DFT results

[r2SCAN] La₂In₈Al [P4/mmm]: volume of the unit cell = 292.4 Å³, number of atoms in the cell = 11